Formula & Space group & Case & Theory & Remark & Result \\
\hline
aleksite (PbBi$_{2}$Te$_{2}$S$_{2}$) & - & - & r2SCAN+rVV10 shifted to the HSE06 gap & - & refractive index n (λ → ∞) 4.08; high-frequency dielectric constant 16.6; 589 nm refractive index 5.58; long-wavelength birefringence 0.215; 589 nm birefringence 1.189; direct optical absorption onset E$_{onset}$ at 1 μm⁻¹ 1.30 eV \\
BaSrOsRhO6 & R3 & - & LAK & - & atomic volume 13.3 Å^3/atom \\
Hg$_{2}$ZnSSe$_{2}$ & P3m1, trigonal & - & DFT (r2SCAN) & - & atomic volume 26.0 Å^3/atom \\
Sr2Zn2O2SeS & P3m1 & Li on Zn's site, site 1c at 2/3 1/3 0.26, in the growth that favours it most & r2SCAN with HSE06 band edges & further charges may be stable & formation energy (E$_{F}$ = E$_{g}$/2) 0.28 eV \\
BaSnPoO$_{6}$ & P312, trigonal & - & DFT (r2SCAN) & - & E$_{form}$ -1.72 eV atom⁻¹ \\
TiVF$_{6}$ & R-3, rhombohedral & - & r2SCAN with spin–orbit coupling & - & orbital moment per Ti atom (M ∥ c) -0.006 μB; orbital moment per V atom (M ∥ c) -0.030 μB; μ$_{orb}$ of Ti (spins ∥ a) -0.007 μB; μ$_{orb}$ of V (spins ∥ a) -0.031 μB \\
MgRh$_{2}$Al & Fm-3m, cubic & - & DFT (r2SCAN) & - & theoretical energy gap 0.00 eV \\
MgZr4Ir5 & P4/mmm & - & DFT (r2SCAN) & - & position of the reflectivity dip 460 nm; reflectivity at the dip wavelength 41 % \\
FeCo$_{6}$Al$_{5}$ & Cmmm, orthorhombic & (021) slab, terminated by a half layer of Al over Co, Al, Co, Al, Co and Fe & DFT (r2SCAN) & - & outward relaxation of surface Al atoms relative to the slab center -0.14 Å \\
Ga7Se10 & R32 & (10-10) surface, slab: large & r2SCAN+rVV10 & - & E$_{ads}$ of H$_{2}$O (this calculation's functional) -1.43 eV \\
rock-salt lead telluride & Fm-3m, cubic & [110], [001] shear strain component = +1.2% & hybrid DFT (HSE06) & - & average distance from each atom to its closest neighbor 3.259 Å; d$_{min}$(Pb–first shell) 3.259 Å; largest Pb–ligand distance in the first coordination shell 3.259 Å \\
Zr$_{3}$Pd$_{4}$Zn$_{2}$ & C2/m, monoclinic & - & DFT (r2SCAN) & - & unscreened Drude ħω_p 2.96 eV; minimum unscreened ħω_p over polarizations 2.85 eV; energy of the lowest plasmon mode 12.46 eV; Q$_{LSP}$ (−ε′/ε″) at 633 nm 0.14; solar absorptance of an opaque sample 44 %; daylight transmittance of a 10 nm film 32 % \\
Ca$_{2}$IrCuN & P4/mmm, tetragonal & - & DFT (r2SCAN) & - & ρ × λ (worst axis) 34.2 ×10⁻¹⁶ Ω m² \\
Sr2MgIn2N4 & P21/m & - & DFT (r2SCAN) & - & density 5.45 g cm⁻³; energy relative to competing phases 73 meV per atom; atomisation energy per atom 3.81 eV atom⁻¹; DOS at E$_{F}$ 0.03 per eV per atom \\
LaIrIn4 & Cmcm & - & DFT (r2SCAN) & - & V$_{zz}$ at the La nucleus 10.6 ×10²¹ V/m²; η$_{Q}$(La) 0.03; modulus of the lanthanum nuclear quadrupole coupling e²Qq/h 52.7 MHz; highest-frequency La NQR line 11.3 MHz \\
(H$_{3}$O)K(HSO$_{4}$)$_{2}$ & P2$_{1}$/c, monoclinic & - & DFT (r2SCAN) & - & b-axis hole mass m$_{h}$,b 26 m_0 \\
rhombohedral Sb (0001)/stannite Cu$_{2}$CdGeTe$_{4}$ (110) junction & - & - & r2SCAN+rVV10 & - & shortest interatomic distance across the interface 2.54 Å; interfacial dipole shift -0.47 eV \\
K$_{3}$RbIn$_{2}$Sb$_{2}$ & Pm, monoclinic & - & DFT (PBEsol) & - & mean distance between the indium site and the 2 closest atoms 2.924 Å \\
C$_{22}$H$_{10}$F$_{8}$ & P2$_{1}$/c, monoclinic & - & r2SCAN+rVV10 & - & E_above_hull 317 meV per atom; atomisation energy per atom 5.37 eV atom⁻¹; density 1.79 g cm⁻³ \\
CaSn(PO$_{4}$)$_{2}$ & C2/c, monoclinic & - & DFT (r2SCAN) & - & r2SCAN E$_{g}$ w/o SOC 4.48 eV \\
Cu$_{2}$As$_{2}$Se$_{5}$ & C2/m, monoclinic & - & hybrid DFT (HSE06) & - & theoretical energy gap 0.00 eV \\
strontium manganese pyrophosphate & P2$_{1}$/c, monoclinic & calculated at 600 K & r2SCAN+U & - & 50% thermal conductivity accumulation frequency 52 cm^-1; 90% thermal conductivity accumulation frequency 150 cm^-1 \\
Ba$_{2}$HfZrN$_{4}$ & P4mm, tetragonal & - & DFT (r2SCAN) & signs depend on the cell's orientation & linear EO (Pockels) coefficient r$_{51}$ 1.68 pm/V; linear EO (Pockels) coefficient r$_{33}$ -0.98 pm/V; linear EO (Pockels) coefficient r$_{13}$ 0.67 pm/V \\
SrMg$_{3}$Br$_{8}$ & R-3m, rhombohedral & - & r2SCAN+rVV10 shifted to the HSE06 gap & - & direct optical absorption onset E$_{onset}$ at 1 μm⁻¹ 5.24 eV; theoretical offset of the absorption onset above the band gap 0.12 eV; direct optical absorption onset E$_{onset}$ at 10 μm⁻¹ 6.25 eV; linear absorption coefficient (direct transitions, 589 nm) 0.00 per μm; ideal solar cell efficiency for a 0.5 μm thick absorber with direct absorption only 0.0 % \\